crystal	space group	case	theory	remark	result
Na2LaHoTe4	P2/m, no. 10	-	r2SCAN+rVV10	4f levels left out	hull distance 9 meV atom⁻¹; density ρ 5.51 g/cm³; DFT+SOC formation energy -1.581 eV per atom
Pd2Au2Zn	C2/m	-	DFT-r2SCAN	-	worst-axis ρ0λ 14.4 ×10⁻¹⁶ Ω m²
Sr6N2Te3	R-3c, no. 167	-	r2SCAN+rVV10	-	bulk/shear modulus ratio 1.50; longitudinal sound velocity 4.10 km/s; speed of sound (transverse waves) 2.43 km/s; average sound velocity 2.70 km/s; Debye temperature θD 261 K; minimum lattice thermal conductivity 0.53 W/(m·K)
ScVSbO6	C2/c	-	DFT-HSE06	-	calculated smallest valence-to-conduction band separation at the same k-point 2.75 eV; calculated fundamental gap including spin–orbit effects 2.68 eV
Hf3V2Ge3	P6_3/mcm, no. 193	(10-10) surface	DFT-r2SCAN	-	work function φ 4.84 eV
La4CBi2	I4/mmm, no. 139	-	r2SCAN+rVV10	-	occupied Bi 6s band center relative to the Fermi level -11.01 eV; Bi 6p PDOS per atom integrated over occupied states 3.7; occupied Bi 6p band center relative to the Fermi level -2.57 eV
Sr4Pd3Si	Pmm2, no. 25	-	DFT-r2SCAN	-	worst-axis ρ0λ 90.9 ×10⁻¹⁶ Ω m²
Li4Ni(PO4)2	P21/c	-	Boltzmann equation in r2SCAN+U	-	relative contribution of phonon coherences to the lattice thermal conductivity at 300 K (BTE, r2SCAN+U) 40.00 %; mean relative phonon linewidth at 300 K (r2SCAN+U) 3.9 %
Cd3Te2Se	Cc, no. 9	-	r2SCAN+rVV10	-	average volume per atom 32.4 Å^3/atom
PtLi7	Fm-3m, no. 225	+2% biaxial strain in the (001) plane	DFT (LDA)	-	total energy per atom referenced to zero strain 0.560 meV atom⁻¹; mean in-plane normal stress in the tension-positive convention 0.310 GPa
LaBiO2S	I4mm	-	B3PW91	-	calculated bandgap 3.12 eV
Ni2GaO4	Fd-3m	-	DFT-r2SCAN	-	density ρ 6.05 g/cm³; signed distance to the hull of all other phases (positive above) 14 meV atom⁻¹; cohesive energy of the solid 4.81 eV per atom; N(EF) 0.45 per eV per atom
Sr3ZnIn2	Cmmm, no. 65	-	DFT-r2SCAN	-	bare plasma frequency ωpl 4.78 eV; rms Fermi velocity ⟨v_F²⟩^(1/2) 6.94 ×10⁵ m/s; bulk resistivity × electron mean free path 16.0 ×10⁻¹⁶ Ω m²; ħω_p,min 4.56 eV; largest principal value of ωp 5.06 eV; ρ × λ (best axis) 14.2 ×10⁻¹⁶ Ω m²
In3BN2As2	Cm, no. 8	on the lattice of Ga3BN2As2	DFT-HSE06	-	calculated bandgap 0.00 eV
ZnMnTi2O6	R3, no. 146	-	r2SCAN+U	-	net spin moment 0.00 Bohr magnetons per atom
NbSeF9	R3	-	r2SCAN+rVV10	-	average Bader volume of Nb 8.5 Å³; average Bader volume of Se 11.1 Å³; average Bader volume of F 15.0 Å³